DFT results

| Compound | Symmetry | Functional | Result |
|---|---|---|---|
| TiSiC2 | P63mc | SCAN | unit cell volume 93.40 Å³; number of formula units Z 2; volume per atom 11.67 Å³ |
| Y₂GeO₅ | P2₁/c | r²SCAN | unit cell volume 430.4 Å³; number of atoms in the cell 32 |
| K2CuNbSe4 | Fddd | PBE | unit cell volume 1947 Å³; number of atoms in the cell 64 |
| Ca₂Pt₂O₇ | Fd-3m | r²SCAN | volume of the conventional unit cell (88 atoms) 1067 Å³ |
| Ta2O5 | Cmmm | MACE-MPA-0 (machine-learned potential) | unit cell volume 198.8 Å³; number of formula units Z 2 |
| Ti₅Ir₄Al | P4/mmm | r²SCAN+rVV10 | unit cell volume (10 atoms) 149.9 Å³ |
| LiZn₄AuSi₄F₃₀ | P-1 | r²SCAN+rVV10 | unit cell volume (40 atoms) 434.8 Å³ |
| NbHfCN | P4/mmm | PET-OMat-S (machine-learned potential) | unit cell volume 46.42 Å³; number of atoms in the cell 4 |
| wurtzite CdS | - | PBEsol | unit cell volume (Z = 2) 98.99 Å³ |
| MnFe₃Co₂Ni₂ | Amm2 | MACE-MPA-0 (machine-learned potential) | cell volume V 185.2 Å³; number of atoms in the cell 16; volume per atom 11.57 Å³ |
| Co₃NiCu₈ | P-3m1 | PBEsol | unit cell volume (Z = 1) 131.7 Å³ |
| LuNi₄Ga₂Al | R-3m | SevenNet-0 (machine-learned potential) | unit cell volume (hexagonal axes) 339.1 Å³; number of formula units Z 3; volume per atom 14.13 Å³ |